DFT results

Within r²SCAN, Eu2SnO4 [Pbam] is found to have a magnetisation μ0M of 1.59 T and a P(EF) of 92 %.